PBEsol run on trigonal Ge3SeTe2 (P3m1) finished: unit-cell volume (6 atoms) = 147.1 Å³, volume per atom = 24.52 Å³
vdW-DF3-opt2 run on tetragonal MgSc2Ti (P4/mmm) finished: unit-cell volume (4 atoms) = 85.66 Å³
PBE run on cubic BaSrMgWO6 (F-43m) finished: unit-cell volume = 531.9 Å³, number of atoms in the cell = 40, volume per atom = 13.30 Å³
r2SCAN run on orthorhombic TaV4Pd (Cmmm) finished: unit-cell volume (Z = 2) = 172.4 Å³
SOGGA run on orthorhombic Ti4Zr4BiSb3 (Amm2) finished: unit-cell volume (24 atoms) = 490.8 Å³
r2SCAN run on Pd5Au3InSn (C2/m) finished: unit-cell volume = 1327 Å³, number of formula units Z = 8, volume per atom = 16.59 Å³
MACE-MPA-0 (machine-learned potential) run on rhombohedral AuInS2 (R-3m) finished: unit-cell volume (hexagonal axes, Z = 3) = 297.6 Å³
r2SCAN run on SnGe4C7 (P3m1) finished: unit-cell volume = 139.8 Å³, number of atoms in the cell = 12, volume per atom = 11.65 Å³
SevenNet-0 (machine-learned potential) run on rhombohedral CuSbC2O6 (R-3) finished: unit-cell volume (hexagonal axes) = 334.8 Å³, number of formula units Z = 3, volume per atom = 11.16 Å³
PBEsol run on K3In2I5 (C2/m) finished: unit-cell volume = 835.5 Å³, number of atoms in the cell = 20, volume per atom = 41.78 Å³
PET-OMAD-S (machine-learned potential) run on hexagonal NaAuI2 (P6_3/mmc) finished: unit-cell volume = 334.9 Å³, number of formula units Z = 2, volume per atom = 41.87 Å³
r2SCAN+D3(BJ) run on trigonal Hf4Se4Te3S (P3m1) finished: unit-cell volume = 327.9 Å³, number of formula units Z = 1, volume per atom = 27.32 Å³